Within r2SCAN+rVV10, NaTlNpCl6 (No. 163) is found to have a m_h (∥ ab) of 16 m₀ and a c-axis hole mass m_h,c of 7.2 m₀.
NiPt (I41/amd) was studied in DFT (PBEsol), where its plasma frequency of the majority-spin carriers equals 3.5 eV, its N(E_F) for majority spin equals 0.20 per eV per atom, its λ_ep for majority-spin carriers equals 0.082, its transport EPC parameter in the majority spin channel equals 0.083, its Drude plasma energy ħω_p in the minority-spin channel equals 4.1 eV and its Fermi-level DOS of minority-spin electrons equals 0.91 per eV per atom.
Within Boltzmann equation in r2SCAN+rVV10, ilmenite-type magnesium metagermanate (No. 148) (temperature: 300, grain: 20) is found to have an average lattice thermal conductivity at 300 K from the Boltzmann transport equation with r2SCAN of 18.18 W/m-K, a κ_lat along the lowest-conductivity axis (T = 300 K, BTE, r²SCAN) of 15.64 W/m-K, a ratio of maximum to minimum directional lattice thermal conductivity at 300 K from the Boltzmann transport equation with the r2SCAN functional of 1.24, a r2SCAN Boltzmann-equation mean phonon linewidth relative to frequency at 300 K of 1.10 %, a Wigner coherence term as a fraction of the total lattice thermal conductivity at 300 K (r2SCAN, Boltzmann transport) of 1.97 % and an average κ_lat (r2SCAN+vdW, 300 K, grain size 20 nm) of 5.841 W/m-K.
Within r2SCAN meta-GGA, the (116) ZrNi2Al5 surface (No. 139) (spin polarisation off) is found to have a surface formation energy of 1.83 J/m².
Tl2O(0001) on top of MgF2(100) was studied in r2SCAN+rVV10 with HSE06 band edges, where its barrier height for holes going from the film to the substrate equals 6.25 eV and its barrier height for electrons going from the substrate to the film equals -2.42 eV.
Within a hydrogen-like model (on r2SCAN+rVV10's band mass), a F_S center in BiIn3S4 (No. 9) (remark: a hydrogen-like estimate) is found to have a deepest defect level from the nearest band edge (HSE06) of 0.01 eV and a HSE06 fluorine donor ionization energy of 0.01 eV.
Ta2NbMn (No. 123) was studied in r2SCAN meta-GGA, where its bare Drude plasma energy equals 6.42 eV, its smallest principal Drude plasma energy ħω_p equals 5.18 eV, its lowest volume plasmon energy E_p equals 21.98 eV, its solar absorptivity of the opaque material equals 37 %, its visible transmittance T_vis at a film thickness of 10 nm equals 18 % and its width of the hyperbolic frequency range equals 0.00 eV.
A neutral V_Cs center in Cs2AsBr5 (No. 107) (32 atoms per supercell, pure elements as reference) was studied in DFT-LDA (remark: doubtful: it includes the strain energy of another functional's geometry), where its defect formation energy equals 4.75 eV.